Computed values

At the r²SCAN level, CaB2C16 (space group No. 65) shows an absolute ratio of negative- to positive-Grüneisen mode contributions to thermal expansion at 300 K, calculated with r²SCAN of 5 % and a mean linear thermal expansion coefficient at 300 K within the full quasi-harmonic approximation (r2SCAN) of 4.4 10⁻⁶/K.
At the r²SCAN level, UMoC2 (space group Pnma) shows an absolute ratio of negative- to positive-Grüneisen mode contributions to thermal expansion at 300 K, calculated with r²SCAN of 0.00 % and a mean linear thermal expansion coefficient at 300 K within the full quasi-harmonic approximation (r2SCAN) of 5.7 10⁻⁶/K. As measured, it has a linear thermal expansion coefficient of 8.6 10⁻⁶/K (neutron diffraction).
According to r²SCAN, scheelite ZrGeO4 has an absolute ratio of negative- to positive-Grüneisen mode contributions to thermal expansion at 300 K, calculated with r²SCAN of 0.00 % and a mean linear thermal expansion coefficient at 300 K within the full quasi-harmonic approximation (r2SCAN) of 4.9 10⁻⁶/K.